With r2SCAN + SOC, we obtain for ordered GeSe1.5S0.5 [#8] a undoped conductivity over relaxation time (900 K) of 0.0016 ×10¹⁸ per Ω m s.
Calculations on CaMg2Bi2 [P-3m1] with HSE06 + SOC yield a undoped conductivity over relaxation time (a, 300 K) of 4.5e-05 ×10¹⁸ per Ω m s, a undoped conductivity over relaxation time (a, 600 K) of 0.030 ×10¹⁸ per Ω m s, a undoped conductivity over relaxation time (a, 900 K) of 0.35 ×10¹⁸ per Ω m s, a undoped conductivity over relaxation time (c, 300 K) of 6.4e-05 ×10¹⁸ per Ω m s, a undoped conductivity over relaxation time (c, 600 K) of 0.028 ×10¹⁸ per Ω m s and a undoped conductivity over relaxation time (c, 900 K) of 0.27 ×10¹⁸ per Ω m s.
Calculations on CuInSeS [I212121] with r2SCAN + SOC (remark: The undoped crystal's own electrons and holes change the coefficient by 10 μV/K or more up to 10¹⁸ per cm³ at 300 K, up to 10¹⁹ at 600 K and up to 10²⁰ at 900 K, and the second set's often at heavier doping and lower temperature too. Those values, of which some even have their sign reversed, hang on the gap, and on giving electrons and holes the same relaxation time. r2SCAN usually makes a gap too narrow. HSE06 gives these bands a gap of 0.97 eV) yield a undoped conductivity over relaxation time (300 K) of 0.036 ×10¹⁸ per Ω m s, a undoped conductivity over relaxation time (600 K) of 0.57 ×10¹⁸ per Ω m s and a undoped conductivity over relaxation time (900 K) of 1.7 ×10¹⁸ per Ω m s.
With r2SCAN + SOC, we obtain for strontium gold tin selenide (SrAu2SnSe4) [#23] (remark: The undoped crystal's own electrons and holes change the coefficient by 10 μV/K or more up to 10¹⁸ per cm³ at 900 K, and the second set's often at heavier doping and lower temperature too. Those values hang on the gap, and on giving electrons and holes the same relaxation time. r2SCAN usually makes a gap too narrow. HSE06 gives these bands a gap of 1.28 eV) a undoped conductivity over relaxation time (a, 600 K) of 0.00055 ×10¹⁸ per Ω m s, a undoped conductivity over relaxation time (a, 900 K) of 0.018 ×10¹⁸ per Ω m s, a undoped conductivity over relaxation time (b, 600 K) of 0.00057 ×10¹⁸ per Ω m s, a undoped conductivity over relaxation time (b, 900 K) of 0.020 ×10¹⁸ per Ω m s, a undoped conductivity over relaxation time (c, 600 K) of 0.00072 ×10¹⁸ per Ω m s and a undoped conductivity over relaxation time (c, 900 K) of 0.029 ×10¹⁸ per Ω m s.
Calculations on CrB-type VB [#63] with r2SCAN + SOC (remark: The undoped crystal's own electrons and holes change the coefficient by 10 μV/K or more up to 10²¹ per cm³ at 300 K, up to 10²¹ at 600 K and up to 10²¹ at 900 K, and the second set's often at heavier doping and lower temperature too. Those values, of which some even have their sign reversed, hang on the overlap, and on giving electrons and holes the same relaxation time. r2SCAN can close a real gap. HSE06 gives these bands no gap) yield a undoped conductivity over relaxation time (a, 300 K) of 250 ×10¹⁸ per Ω m s, a undoped conductivity over relaxation time (a, 600 K) of 250 ×10¹⁸ per Ω m s, a undoped conductivity over relaxation time (a, 900 K) of 250 ×10¹⁸ per Ω m s, a undoped conductivity over relaxation time (b, 300 K) of 380 ×10¹⁸ per Ω m s, a undoped conductivity over relaxation time (b, 600 K) of 370 ×10¹⁸ per Ω m s and a undoped conductivity over relaxation time (b, 900 K) of 370 ×10¹⁸ per Ω m s.
With HSE06 + SOC, we obtain for Ca2Zn2As3 [C2/m] a undoped conductivity over relaxation time (best conducting, 600 K) of 0.0061 ×10¹⁸ per Ω m s, a undoped conductivity over relaxation time (best conducting, 900 K) of 0.14 ×10¹⁸ per Ω m s, a undoped conductivity over relaxation time (second, 600 K) of 0.0032 ×10¹⁸ per Ω m s, a undoped conductivity over relaxation time (second, 900 K) of 0.068 ×10¹⁸ per Ω m s, a undoped conductivity over relaxation time (third, 600 K) of 0.00066 ×10¹⁸ per Ω m s and a undoped conductivity over relaxation time (third, 900 K) of 0.014 ×10¹⁸ per Ω m s.
Calculations on silver mercury vanadium oxide (AgHgVO4) [#5] with r2SCAN + SOC yield a undoped conductivity over relaxation time (900 K) of 0.00035 ×10¹⁸ per Ω m s.
With r2SCAN + SOC, we obtain for BiCdS2Br [#12] a undoped conductivity over relaxation time (best conducting, 900 K) of 0.00048 ×10¹⁸ per Ω m s, a undoped conductivity over relaxation time (second, 900 K) of 0.00012 ×10¹⁸ per Ω m s and a undoped conductivity over relaxation time (third, 900 K) of 7.8e-05 ×10¹⁸ per Ω m s.
With HSE06 + SOC, we obtain for barium palladium telluride (BaPdTe) [#109] a undoped conductivity over relaxation time (600 K) of 0.00060 ×10¹⁸ per Ω m s and a undoped conductivity over relaxation time (900 K) of 0.034 ×10¹⁸ per Ω m s.
Calculations on Cu2CdGeTeS3 [#8] with HSE06 + SOC yield a undoped conductivity over relaxation time (600 K) of 4.9e-05 ×10¹⁸ per Ω m s and a undoped conductivity over relaxation time (900 K) of 0.0044 ×10¹⁸ per Ω m s.
Calculations on ordered GeSe0.25S0.75 [#2] with HSE06 + SOC yield a undoped conductivity over relaxation time (best conducting, 900 K) of 0.0011 ×10¹⁸ per Ω m s, a undoped conductivity over relaxation time (second, 900 K) of 0.00070 ×10¹⁸ per Ω m s and a undoped conductivity over relaxation time (third, 900 K) of 0.00054 ×10¹⁸ per Ω m s.
Calculations on zinc tin phosphide (ZnSnP2) [#115] with HSE06 + SOC yield a undoped conductivity over relaxation time (a, 600 K) of 2.7e-05 ×10¹⁸ per Ω m s, a undoped conductivity over relaxation time (a, 900 K) of 0.0034 ×10¹⁸ per Ω m s, a undoped conductivity over relaxation time (c, 600 K) of 2.2e-05 ×10¹⁸ per Ω m s and a undoped conductivity over relaxation time (c, 900 K) of 0.0028 ×10¹⁸ per Ω m s.